DFT results

PBEsol predicts that a neutral Ni vacancy in VNiP (space group P-62m) (27-atom cell) has a density of states within about 0.4 eV of the Fermi energy of 0.938 states/eV per atom.

HSE06 + spin-orbit coupling gives AlCo2Ta2Sb (space group #122) a thermoelectric power of the undoped crystal at 900 K of -245 μV K⁻¹.

r2SCAN gives ZnNiZr (space group #189) (remark: metallic, and in good metals electrons carry most of the heat) a bulk-to-shear modulus ratio of 3.02, a longitudinal speed of sound of 5.18 km s⁻¹, a transverse speed of sound of 2.48 km s⁻¹, a mean sound speed of 2.79 km s⁻¹, a Debye temperature θD of 334 K and a minimum lattice thermal conductivity κ_min of 0.91 W/m·K.

r2SCAN gives CsK3Zn2H8 (space group P-3m1) a minimum zinc–hydrogen bond distance d_min of 1.62 Å, a minimum potassium–hydrogen bond distance d_min of 2.49 Å and a minimum cesium–hydrogen bond distance d_min of 2.96 Å.

r2SCAN+rVV10 gives NaSbTe2 (space group #166) a proportion of the positive part of the thermal expansion coefficient α at 300 K cancelled by phonons with Grüneisen parameter γ < 0, from the r2SCAN functional of 0.00 %.

r2SCAN predicts that chalcopyrite ZnGeAs2 (space group #122) has a root mean square atomic displacement (Zn, ∥ c, 298 K) of 0.106 Å, a r.m.s. amplitude of thermal vibration of Zn transverse to the c-axis at T = 298 K of 0.105 Å, a root mean square atomic displacement (Ge, ∥ c, 298 K) of 0.085 Å, a r.m.s. amplitude of thermal vibration of Ge transverse to the c-axis at T = 298 K of 0.088 Å, a root mean square atomic displacement (As, ∥ c, 298 K) of 0.088 Å and a r.m.s. amplitude of thermal vibration of As transverse to the c-axis at T = 298 K of 0.088 Å.

r2SCAN predicts that MnNb2Si3 (space group #194) has a reflectance (λ = 450 nm) of 57 %, a reflectance (λ = 550 nm) of 51 %, a reflectance (λ = 633 nm) of 52 % and a reflectance (λ = 650 nm) of 53 %.

r2SCAN predicts that Zn5Ca4Ba (space group #123) has a worst-axis resistivity scaling figure of merit ρ0 × λ of 26.9 ×10⁻¹⁶ Ω m².

r2SCAN+rVV10 with HSE06 band edges predicts that a chlorine-on-sulfur substitution in SnPt2S6 (space group #12) (4i position, fractional coordinates 0.33, 0, 0.9) (remark: further charges may be stable) has a no. of unpaired electrons for defect charge +1 of 0.00 and a no. of unpaired electrons for defect charge 0 of 1.

r2SCAN gives In2AlN3 (space group Cmc21) a max. polar LO freq. of 753 cm^-1.

r2SCAN+rVV10 gives Fm-3m TbAs(100) on F-43m ZnS(110) (remark: this method failed a lab check: work of separation) a work of separation per unit area of 0.537 J/m².

r2SCAN predicts that AlZn3Cu4Ca2 (space group #115) has an imaginary part of the dielectric constant due to interband transitions at 3 eV of 3.7 and an imaginary part of the dielectric constant due to interband transitions at 5 eV of 4.5.

r2SCAN+rVV10 predicts that La5Si2As2 (space group #64) has a density of states at the Fermi energy of 0.74 per eV per atom.

PBEsol gives Mg3AsBr3 (space group Pm) an effective mass of electrons of 0.24 mₑ.

r2SCAN+rVV10 predicts that TlSbF6 (space group #148) has a maximum acousto-optic figure of merit M2 for longitudinal waves of 21.08 10⁻¹⁵ s³/kg, a maximum Brillouin figure of merit n⁷p²/(ρv) of 192.5 10⁻⁹ m² s/kg, a dn_avg/dP of 22.02 10⁻³ per GPa and a maximum stress-optic constant C of 13.7 per TPa.

PBEsol+DMFT predicts that Ru2Co (space group #63) (same cell size and shape as CoNi2) has a max. long-lived d moment (PM state) of 0.160 μB, an instantaneous d-shell moment (maximum over sites) of 1.525 μB and an effective mass enhancement of 1.272.

HSE06 predicts that AgBC4N4 (space group P-43m) (-1.6% biaxial strain in the (001) plane) has a theoretical minimum direct band gap of 6.123 eV, a median of the energy distribution of optical transitions of 10.42 eV, an energy relative to the unstrained structure of 0.476 meV/atom and an average in-plane stress (σxx + σyy)/2 (tensile > 0) of -0.188 GPa.

PET-OMat-S (machine-learned potential) gives ZnCd2MgTe4 (space group #160) (20% unlike-species pairs, R3m ordering) a ΔEf of -0.6 eV/atom.

r2SCAN gives CaSnS3 (space group Pnma) a bandgap pressure coefficient αP of -51.0 meV/GPa, a theoretical ∂Eg/∂(ln V) of 2.69 eV, a theoretical aV (lowest direct gap) of 0.19 eV and a bulk modulus B of 52.7 GPa.

optB86b-vdW predicts that TaSe3 (space group P21/m) (no spin) has a volume per atom of 21 Å^3/atom.

r2SCAN+U+rVV10 gives Cs4FeO3 (space group P-1) a Néel temperature TN of 5.2 K, a mean-field transition temperature TMF of 8.0 K, a ΘCW of -4.1 K, a magnon bandwidth of 1.3 meV, a maximum magnon velocity of 0.55 km s⁻¹ and a min. magnon speed of 0.25 km s⁻¹.

r2SCAN predicts that AlBaLiAs2 (space group #12) has a volume per atom of 24 Å^3/atom.

r2SCAN predicts that RhNi4Mg (space group #216) has a saturation magnetic polarisation Js of 0.51 T and a P(EF) of -74 %.

r2SCAN predicts that LaNiPtAl5 (space group Imm2) has a minimum nickel–aluminum bond distance d_min of 2.26 Å, a minimum platinum–aluminum bond distance d_min of 2.40 Å and a minimum lanthanum–nickel bond distance d_min of 3.24 Å.